DFT results

Crystal, Symmetry, Method, Result
MnZrGe, "Pnma, #62", GGA-PBE, unit cell volume (Z = 4) 199.6 Å³
ZnBa3O, "Pm-3m, #221", MACE-MPA-0 (machine-learned potential), unit cell volume (Z = 1) 166.7 Å³